Simulation summary

At the DFT (r2SCAN) level, hexagonal ThIrSi [P-6m2, no. 187] shows a volume of the unit cell of 125.2 Å³ and a number of formula units Z of 2.

According to r2SCAN+U, orthorhombic Mn2WO5 [Immm, no. 71] has a volume of the unit cell (Z = 2) of 223.7 Å³ and a volume per atom of 13.98 Å³.

According to HSE06+D3, SiAs [R3m] has a volume of the unit cell (hexagonal axes) of 256.6 Å³ and a number of atoms in the cell of 12.

At the PET-OMAD-S (machine-learned potential) level, orthorhombic MgAl2O4 [Imma, no. 74] shows a volume of the unit cell of 262.1 Å³ and a number of formula units Z of 4.

According to DFT (r2SCAN), rhombohedral CdZnSn2O6 [R-3, no. 148] has a volume of the unit cell (hexagonal axes) of 732.6 Å³ and a number of formula units Z of 6.

At the DFT-PBE level, orthorhombic BaGd2CuO5 [Pnma, no. 62] shows a volume of the unit cell of 520.9 Å³ and a number of formula units Z of 4.

At the DFT (LDA) level, rhombohedral Cs2ClI [R-3m, no. 166] shows a volume of the unit cell (hexagonal axes) of 534.7 Å³ and a number of formula units Z of 3.

At the DFT (r2SCAN) level, VFeSb [F-43m] shows a volume of the unit cell (Z = 4) of 190.3 Å³.

According to rigid-ion Morse (force field), tetragonal BaCaZr2O6 [P4/mmm, no. 123] has a volume of the unit cell of 143.9 Å³ and a number of atoms in the cell of 10.

According to PET-OMat-S (machine-learned potential), ZrAu2 [I4/mmm] has a volume of the unit cell of 114.3 Å³, a number of formula units Z of 2 and a volume per atom of 19.05 Å³.

According to r2SCAN+D3(BJ)-ATM, rhombohedral CaBi2TiO6 [R3, no. 146] has a volume of the unit cell (hexagonal axes) of 416.8 Å³, a number of formula units Z of 3 and a volume per atom of 13.89 Å³.

At the MACE-MPA-0 (machine-learned potential) level, monoclinic CdGeO3 [C2/c, no. 15] shows a volume of the unit cell (40 atoms) of 546.1 Å³.

At the HSE06+D3(BJ) level, Bi2Se2Te [Pm] shows a volume of the unit cell of 290.1 Å³ and a number of formula units Z of 2.

According to DFT-PBE, monoclinic SnGe3O8 [C2, no. 5] has a volume of the unit cell (24 atoms) of 391.1 Å³.

According to hybrid DFT (HSE06), monoclinic Mg3Ga2SnO8 [P2/m, no. 10] has a volume of the unit cell of 155.4 Å³, a number of formula units Z of 1 and a volume per atom of 11.10 Å³.

At the r2SCAN-L level, tetragonal V7Cr [I4/mmm, no. 139] shows a volume of the unit cell (16 atoms) of 209.4 Å³.

According to DFT (r2SCAN), monoclinic Ag4SiCO6 [Pm, no. 6] has a volume of the unit cell (Z = 1) of 150.5 Å³.

At the r2SCAN+rVV10 level, LaNi2Au3Sb4 [Cm] shows a volume of the unit cell (Z = 2) of 420.6 Å³ and a volume per atom of 21.03 Å³.

At the DFT-PBEsol level, monoclinic Mg2Hg4S3Se3 [P2/m, no. 10] shows a volume of the unit cell (Z = 1) of 251.8 Å³ and a volume per atom of 20.99 Å³.

According to MACE-MPA-0 (machine-learned potential), Ti2WPt3 [P3m1] has a volume of the unit cell (Z = 1) of 94.95 Å³.

According to r2SCAN+rVV10, ZrTeS [P-3m1] has a volume of the unit cell (Z = 2) of 159.7 Å³ and a volume per atom of 26.61 Å³.

At the DFT-PBEsol level, orthorhombic MgCd7SeTe7 [Pmm2, no. 25] shows a volume of the unit cell of 532.5 Å³ and a number of formula units Z of 1.

According to optB86b-vdW, trigonal Sr2H2Te [P-3m1, no. 164] has a volume of the unit cell of 124.5 Å³, a number of formula units Z of 1 and a volume per atom of 24.89 Å³.

At the hybrid DFT (HSE06) level, tetragonal AgCuGa2Se4 [I-4, no. 82] shows a volume of the unit cell of 377.9 Å³ and a number of formula units Z of 2.